{"formula": "Zr3TiN4", "sg": "P-6m2, #187", "xc": "DFT (PBEsol)", "density ρ [g/cc]": 6.99, "energy relative to competing phases [meV/atom]": 58, "D(EF) [per eV per atom]": 0.11}